Simulation summary

* Rb<sub>3</sub>Cu<sub>2</sub>F<sub>6</sub> (space group I4/mmm): r2SCAN meta-GGA nearest-neighbour bond length d(Cu–F) 2.03 Å, nearest-neighbour bond length d(Rb–F) 2.81 Å
* CaMgSi<sub>2</sub>O<sub>6</sub> (space group C2/c): r²SCAN shifted to the HSE06 gap static index of refraction (electronic only) 1.60, electronic contribution to the dielectric constant 2.55, 589 nm refractive index 1.61, Δn (long-wavelength limit) 0.022, birefringence at a wavelength of 589 nm 0.022, Abbe value 72 [lab value: refractive index = 1.67 (diopside, at 589 nm, anisotropic crystal), size of the birefringence = 0.03 (diopside, at 589 nm)]
* Ti<sub>5</sub>In<sub>4</sub>Ga (space group P4/mmm): r2SCAN meta-GGA shear elastic modulus 61.5 GPa, Young's modulus (Y) 153 GPa, Poisson's ratio (μ) 0.25, calculated density 6.93 g/cc, B 101 GPa, universal anisotropic index 0.47
* La<sub>4</sub>Rh<sub>2</sub>In<sub>5</sub> (space group P2/m): r2SCAN meta-GGA unscreened Drude plasma frequency ħω_p 3.35 eV, minimum unscreened ħω_p over polarizations 2.90 eV, energy of the lowest plasmon mode 11.87 eV, plasmonic quality factor −ε<sub>1</sub>/ε<sub>2</sub> at 633 nm 0.36, solar absorptance of an opaque sample 39 %, daylight transmission at 10 nm thickness 29 %
* CaY<sub>2</sub>ScBi<sub>4</sub> (space group P2/m): r²SCAN+rVV10 absorption cross section per particle volume (C<sub>abs</sub>/V) for a small sphere immersed in water, 400 to 700 nm 14 μm²/μm³, absorption cross section per particle volume (C<sub>abs</sub>/V) for a small sphere immersed in water, 700 to 1350 nm 7.6 μm²/μm³
* amorphous Hf<sub>19.7</sub>Ti<sub>13.7</sub>O<sub>66.7</sub>: r²SCAN+rVV10 (remark: a learned potential made the glass) amorphous limit of thermal conductivity (Cahill–Pohl) at room temperature 1.0 W/(m·K), Cahill-Pohl minimum thermal conductivity at high temperature 1.1 W/(m·K), longitudinal sound velocity 5.23 km/s, transverse elastic wave velocity 2.70 km/s
* KCuO<sub>2</sub> (space group Cmcm), n-type carriers: r²SCAN with spin–orbit coupling (remark: The undoped crystal's own electrons and holes change the coefficient by 10 μV/K or more up to 10¹⁸ per cm³ at 900 K, and the second set's often at heavier doping and lower temperature too. Those values hang on the gap, and on giving electrons and holes the same relaxation time. r2SCAN usually makes a gap too narrow. HSE06 gives these bands a gap of 2.97 eV) Seebeck coefficient (1e+18 cm⁻³ doping, 600 K) -776 μV K⁻¹, Seebeck coefficient (1e+19 cm⁻³ doping, 600 K) -578 μV K⁻¹, Seebeck coefficient (1e+20 cm⁻³ doping, 600 K) -381 μV K⁻¹, Seebeck coefficient (1e+21 cm⁻³ doping, 600 K) -197 μV K⁻¹
* K<sub>2</sub>USbO<sub>6</sub> (space group Fm-3m): r²SCAN+U E_above_hull 0.0 meV atom⁻¹, calculated density 6.25 g/cc
* In<sub>3</sub>GaAs<sub>2</sub>Sb<sub>2</sub> (space group Amm2), ε<sub>biax</sub> = -2% in the (010) plane: r2SCAN meta-GGA V/N 29.5 A^3/atom
* TaPt<sub>2</sub>Se<sub>4</sub>Te<sub>2</sub> (space group C2/m): rev-vdW-DF2 (remark: doubtful: it includes the strain energy of another functional's geometry) ΔH<sub>f</sub> -0.30 eV atom⁻¹
* Be(OH)<sub>2</sub> (space group P2<sub>1</sub>2<sub>1</sub>2<sub>1</sub>), holes: HSE06 with spin–orbit coupling largest ratio of power factor to scattering time at room temperature 12 ×10¹⁰ W/(m K² s), largest ratio of power factor to scattering time at 600 K 25 ×10¹⁰ W/(m K² s), largest ratio of power factor to scattering time at 900 K 28 ×10¹⁰ W/(m K² s)
* La<sub>3</sub>Mn<sub>4</sub>Sn<sub>4</sub> (space group Immm), (001) facet, LaSn<sub>2</sub>-terminated, with La beneath: r2SCAN meta-GGA E<sub>vac</sub> − E<sub>F</sub> 3.96 eV
* Ca2Zn12Ga5 (space group R-3m): r2SCAN meta-GGA reflectance at 450 nm 76 %, reflectance at 550 nm 74 %, reflectance at 633 nm 74 %, reflectance at 650 nm 73 %
* RbCaErBr6 (space group P-31c): r²SCAN+rVV10 shifted to the HSE06 gap ordinary index n<sub>o</sub> at 589 nm (E ⊥ c) 1.75, refractive index n in the crystallographic c direction at λ = 589 nm 1.74
* Hf<sub>3</sub>O<sub>3</sub>N<sub>2</sub> (space group Cmcm), (100) facet, Hf<sub>3</sub>O<sub>3</sub>N<sub>2</sub>-terminated, with Hf<sub>3</sub>O<sub>3</sub>N<sub>2</sub> beneath, from the bulk band edges: HSE06 hybrid DFT surface ionization potential (IP) 5.99 eV
* Ca<sub>7</sub>Pd<sub>2</sub>Au<sub>2</sub> (space group Imm2): r2SCAN meta-GGA net spin moment 0.00 μ_B/atom
* Fe<sub>2</sub>SeS<sub>3</sub> (space group Pm): r2SCAN meta-GGA C11 294 GPa, C12 95.5 GPa, C13 38.4 GPa, C22 292 GPa, C23 40.1 GPa, C33 380 GPa
* BaB2SiSe6 (space group P1): HSE06 hybrid DFT lattice constant a 6.130 Å, b 6.243 Å, unit-cell edge length c 6.328 Å, calculated density 4.822 g/cc, mean nearest-neighbor separation 2.222 Å
* W<sub>5</sub>Mo<sub>2</sub>Te<sub>14</sub> (space group Ama2): HSE06 hybrid DFT calculated E<sub>gap</sub> 1.48 eV
* Ca<sub>6</sub>PN (space group C2/m): r²SCAN+rVV10 phosphorus 3p occupation number per atom 5.0, phosphorus 3p band centre (filled states only, Fermi level at zero) -2.44 eV, nitrogen 2p occupation number per atom 4.9, nitrogen 2p band centre (filled states only, Fermi level at zero) -2.58 eV
* TiTa5 (space group P21/m): r2SCAN meta-GGA reflectance at 450 nm 42 %, reflectance at 550 nm 36 %, reflectance at 633 nm 58 %, reflectance at 650 nm 64 %
* strontium sulfide (100) covered by SrCaGe (100): r²SCAN+rVV10 ideal work of separation 0.66 J m-2, smallest cross-interface atomic separation 2.79 Å, dipole potential step across the interface 0.24 eV
* CsKZnSn (space group P21/m): r2SCAN meta-GGA E_above_hull 0.0 meV atom⁻¹, E<sub>coh</sub> per atom 1.82 eV atom⁻¹, calculated density 3.77 g/cc, DFT+SOC formation energy -0.259 eV atom⁻¹
* Ca2Co12P7 (space group P-6), (11-20) surface, ending in CoP over P and, on the other side, ending in Co over Ca2P: r2SCAN meta-GGA average surface energy 1.95 J m-2, directionally averaged mean tensile surface stress f 1.1 N/m
* spurrite (Ca<sub>5</sub>Si<sub>2</sub>O<sub>8</sub>(CO<sub>3</sub>)), Ca-site Li (Li<sub>Ca</sub>), at (0.33, 0.01, 0.13) on a 4e lattice site: r²SCAN with HSE06 band edges (remark: further charges may be stable) (0/-) defect level above the top of the valence band 1.15 eV, (0/-) defect level below the bottom of the conduction band 5.25 eV
* YBi<sub>2</sub>MnO<sub>6</sub> (space group P1): r²SCAN+U and HSE06 (remark: signs depend on the cell's orientation) piezo coefficient d11 1.2 pC/N, piezo coefficient d12 -28.9 pC/N, piezo coefficient d13 3.9 pC/N, piezo coefficient d14 0.2 pC/N, piezo coefficient d15 -22.0 pC/N, piezo coefficient d16 24.5 pC/N
* CsAg<sub>2</sub>BiS<sub>3</sub> (space group P2<sub>1</sub>/c): r2SCAN meta-GGA r2SCAN band gap before spin-orbit correction 1.36 eV
* amorphous GaGeTe (atomic ratio Ga:Ge:Te = 12:7:81): r²SCAN+D3 (remark: a learned potential made the glass) formation energy -0.023 eV atom⁻¹
* ScAlCO (space group R-3m): HSE06 hybrid DFT ΔH<sub>f</sub> -1.84 eV atom⁻¹
* La3Sn (space group I4/mmm): PET-OMAD-S (machine-learned potential) C<sub>44</sub> 19.13 GPa, ν (Hill average) 0.323, aggregate compressional wave velocity V<sub>P</sub> 3.042 km/s, aggregate shear-wave velocity V<sub>S</sub> 1.557 km/s, Θ<sub>D</sub> (elastic) 167.0 K
* RbTlCuBr<sub>6</sub> (space group P1): r²SCAN+U+rVV10 principal EFG component V<sub>zz</sub> at the Rb site -1.64 ×10²¹ V/m², asymmetry parameter η of the Rb EFG tensor 0.74, Rb quadrupolar coupling constant C<sub>Q</sub> (absolute value) 5.29 MHz, highest ν<sub>NQR</sub>(Rb) 2.88 MHz, principal EFG component V<sub>zz</sub> at the Tl site 13.8 ×10²¹ V/m², asymmetry parameter η of the Tl EFG tensor 0.83
* MgHg<sub>2</sub>Se<sub>3</sub> (space group Imm2): r²SCAN+U shear elastic modulus 15 GPa, Young's modulus (Y) 40 GPa